Simulation summary

Crystal & Space group & Method & Cell volume V [Å³] & Number of atoms in the cell \\
\hline
PbSiO4 & P2221 & MS1 & 219.2 & 12 \\